Computed values

YPdGa [Pnma] was studied in r2SCAN, where its Re(ε) at 633 nm equals -6.3 and its imaginary relative permittivity (2nk) at 633 nm equals 13.
HfFe2P2 [P-3m1] was studied in r2SCAN, where its Re(ε) at 633 nm equals 1.1 and its imaginary relative permittivity (2nk) at 633 nm equals 15.
Within r2SCAN, Zr4CNS2 [P-3m1] is found to have a Re(ε) at 633 nm of -3.1 and an imaginary relative permittivity (2nk) at 633 nm of 14.
Within r2SCAN, Nb6PtSn [Pm-3] is found to have a Re(ε) at 633 nm of -6.8 and an imaginary relative permittivity (2nk) at 633 nm of 35.
Within r2SCAN, Sr3Zn2In9 [Immm] is found to have a Re(ε) at 633 nm of -9.6 and an imaginary relative permittivity (2nk) at 633 nm of 25.
Ag2AuGeSe4 [I-4] was studied in r2SCAN+rVV10, where its Re(ε) at 633 nm equals 4.0 and its imaginary relative permittivity (2nk) at 633 nm equals 5.2.
Within r2SCAN, Hf8C4N [R-3m] is found to have a Re(ε) at 633 nm of 2.3 and an imaginary relative permittivity (2nk) at 633 nm of 16.
Within r2SCAN, HfZr3Ir2 [Pmc21] is found to have a Re(ε) at 633 nm of 4.2 and an imaginary relative permittivity (2nk) at 633 nm of 20.
Hf5Pd9P7 [Amm2] was studied in r2SCAN, where its Re(ε) at 633 nm equals 4.9 and its imaginary relative permittivity (2nk) at 633 nm equals 20.
Within r2SCAN, TiRuP [P-62m] is found to have a Re(ε) at 633 nm of 10 and an imaginary relative permittivity (2nk) at 633 nm of 27.
Rh5In2As [Pbam] was studied in r2SCAN, where its Re(ε) at 633 nm equals -7.8 and its imaginary relative permittivity (2nk) at 633 nm equals 27.
Pd2AuBi2 [Immm] was studied in r2SCAN, where its Re(ε) at 633 nm equals -7.3 and its imaginary relative permittivity (2nk) at 633 nm equals 24.